DFT results

With r²SCAN, we obtain for monoclinic In2IrY8 in C2/m an In 5p orbital occupancy per atom of 2.6 and a centre of gravity of the occupied In 5p states with respect to the Fermi energy of -1.74 eV.

With r²SCAN, we obtain for tetragonal AuFeMn2N in P4/mmm a N 2p orbital occupancy per atom of 4.4 and a centre of gravity of the occupied N 2p states with respect to the Fermi energy of -6.06 eV.

With r2SCAN+rVV10, we obtain for monoclinic AlCsP2S7 in C2 a Cs 5p orbital occupancy per atom of 6.0, a barycentre of the filled part of the Cs 5p band referenced to the valence band edge E_v of -7.15 eV, an Al 3p orbital occupancy per atom of 1.7, a P 3p orbital occupancy per atom of 2.8, a S 3p orbital occupancy per atom of 4.6 and a barycentre of the filled part of the S 3p band referenced to the valence band edge E_v of -2.26 eV.

With r2SCAN+rVV10, we obtain for trigonal CaTlNaBr6 in P-31c a Tl 6s orbital occupancy per atom of 1.1, a barycentre of the filled part of the Tl 6s band referenced to the valence band edge E_v of -5.47 eV, a Tl 6p orbital occupancy per atom of 1.4, a Br 4p orbital occupancy per atom of 5.5 and a barycentre of the filled part of the Br 4p band referenced to the valence band edge E_v of -1.16 eV.

Calculations on tetragonal Co4LaCaB4 in P4/mmm with r²SCAN yield a B 2p orbital occupancy per atom of 2.6 and a centre of gravity of the occupied B 2p states with respect to the Fermi energy of -3.39 eV.

Calculations on tetragonal AgCs2F6 in I4/mmm with r²SCAN yield a Cs 5p orbital occupancy per atom of 6.0, a barycentre of the filled part of the Cs 5p band referenced to the valence band edge E_v of -5.22 eV, an Ag 4d orbital occupancy per atom of 8.6, a barycentre of the filled part of the Ag 4d band referenced to the valence band edge E_v of -5.06 eV, a F 2p orbital occupancy per atom of 5.6 and a barycentre of the filled part of the F 2p band referenced to the valence band edge E_v of -2.47 eV.

With r2SCAN+rVV10, we obtain for Ag2InAsSe4 in P1 an Ag 4d orbital occupancy per atom of 9.8, a barycentre of the filled part of the Ag 4d band referenced to the valence band edge E_v of -3.78 eV, an In 5s orbital occupancy per atom of 1.1, a barycentre of the filled part of the In 5s band referenced to the valence band edge E_v of -6.33 eV, an In 5p orbital occupancy per atom of 1.6 and an As 4s orbital occupancy per atom of 1.9.

With r²SCAN, we obtain for rhombohedral Au2SbTe in R-3m an Au 5d orbital occupancy per atom of 9.6, a centre of gravity of the occupied Au 5d states with respect to the Fermi energy of -4.66 eV, a Sb 5s orbital occupancy per atom of 1.8, a centre of gravity of the occupied Sb 5s states with respect to the Fermi energy of -9.37 eV, a Sb 5p orbital occupancy per atom of 3.3 and a centre of gravity of the occupied Sb 5p states with respect to the Fermi energy of -3.54 eV.

Calculations on cubic W4LaO12 in Im-3m with r2SCAN+U yield an O 2p orbital occupancy per atom of 4.8 and a centre of gravity of the occupied O 2p states with respect to the Fermi energy of -5.54 eV.

With r²SCAN, we obtain for tetragonal NbO2 in I41/amd a Nb 4d orbital occupancy per atom of 2.9, a centre of gravity of the occupied Nb 4d states with respect to the Fermi energy of -5.08 eV, an O 2p orbital occupancy per atom of 4.8 and a centre of gravity of the occupied O 2p states with respect to the Fermi energy of -5.52 eV.

With r²SCAN, we obtain for monoclinic RhPdTe in P21/m a Pd 4d orbital occupancy per atom of 9.4, a centre of gravity of the occupied Pd 4d states with respect to the Fermi energy of -2.86 eV, a Rh 4d orbital occupancy per atom of 8.4, a centre of gravity of the occupied Rh 4d states with respect to the Fermi energy of -2.92 eV, a Te 5s orbital occupancy per atom of 1.7 and a centre of gravity of the occupied Te 5s states with respect to the Fermi energy of -13.00 eV.

With r²SCAN, we obtain for tetragonal Sn2Rh9Ta in P4/mmm a Sn 5p orbital occupancy per atom of 2.5 and a centre of gravity of the occupied Sn 5p states with respect to the Fermi energy of -4.27 eV.